Computed values

PBEsol gives CsCuC2 (P4/mmm) a unit cell volume (Z = 1) of 109.9 Å³.
r²SCAN+U+rVV10 gives RbMoBr<sub>6</sub> (R-3m) a unit cell volume (hexagonal axes) of 760.6 Å³ and a number of atoms in the cell of 24.
r2SCAN gives Ti3Nb3HgIn (Pmm2) a unit cell volume of 146.5 Å³, a number of atoms in the cell of 8 and a volume per atom of 18.31 Å³.
r2SCAN gives RaOs<sub>2</sub>O<sub>6</sub> (P6<sub>3</sub>/mcm) a unit cell volume of 284.2 Å³, a number of formula units Z of 2 and a volume per atom of 15.79 Å³.
r²SCAN+U predicts that AgCo(SO<sub>4</sub>)<sub>2</sub> (C2/m) has a unit cell volume (24 atoms) of 294.0 Å³ and a volume per atom of 12.25 Å³.
MACE-MPA-0 (machine-learned potential) gives MgYSn2 (P4/mmm) a unit cell volume (4 atoms) of 98.44 Å³.
r2SCAN gives Zr<sub>2</sub>Pd<sub>2</sub>Au (Cmcm) a unit cell volume of 366.4 Å³ and a number of atoms in the cell of 20.
r2SCAN predicts that LaYIrPd (F-43m) has a unit cell volume (16 atoms) of 354.8 Å³ and a volume per atom of 22.18 Å³.
r2SCAN gives cubic CsPbCl3 (Pm-3m) a unit cell volume (Z = 1) of 182.6 Å³.
WC gives Cd<sub>3</sub>Zn<sub>3</sub>SSe<sub>5</sub> (P3m1) a unit cell volume of 293.4 Å³, a number of atoms in the cell of 12 and a volume per atom of 24.45 Å³.
PET-MAD-S 1.6 (machine-learned potential) gives Mg2Y6N (Fm-3m) a unit cell volume (36 atoms) of 953.3 Å³.
PBE gives Hf<sub>2</sub>WMoSi<sub>4</sub> (Pmm2) a unit cell volume of 129.9 Å³ and a number of formula units Z of 1.
r2SCAN predicts that YMg<sub>2</sub>CBi (P4/mmm) has a unit cell volume of 100.9 Å³ and a number of formula units Z of 1.
PBE predicts that hexagonal indium zinc sulfide (P6<sub>3</sub>mc) has a unit cell volume (14 atoms) of 338.1 Å³ and a volume per atom of 24.15 Å³.
LDA gives Ni2AuCuSn4 (P-3m1) a unit cell volume (Z = 1) of 143.5 Å³ and a volume per atom of 17.94 Å³.
r²SCAN+rVV10 predicts that Mg<sub>2</sub>Al (P6<sub>3</sub>/mmc) has a unit cell volume (Z = 2) of 120.3 Å³ and a volume per atom of 20.06 Å³.
TPSS gives Mg2AuNi (P4/mmm) a unit cell volume (4 atoms) of 63.38 Å³ and a volume per atom of 15.84 Å³.
r2SCAN gives Cr6Ru (I4/mmm) a unit cell volume (14 atoms) of 181.2 Å³.
LDA predicts that Ag<sub>5</sub>Pt<sub>4</sub>Ni (Pmmm) has a unit cell volume of 148.9 Å³ and a number of atoms in the cell of 10.
rev-vdW-DF2 predicts that AuCuNiSn (Pmn2<sub>1</sub>) has a unit cell volume of 121.9 Å³ and a number of atoms in the cell of 8.
r2SCAN gives KHfCl3 (P63/mmc) a unit cell volume of 257.7 Å³ and a number of formula units Z of 2.
PBEsol gives scheelite-type calcium molybdenum oxide (I4<sub>1</sub>/a) a unit cell volume (Z = 4) of 306.9 Å³.
SevenNet-0 (machine-learned potential) predicts that TiAl3-type TaNi<sub>3</sub> has a unit cell volume of 98.57 Å³ and a number of formula units Z of 2.
r2SCAN gives Ti<sub>5</sub>WCo<sub>4</sub> (P4/mmm) a unit cell volume of 135.1 Å³ and a number of atoms in the cell of 10.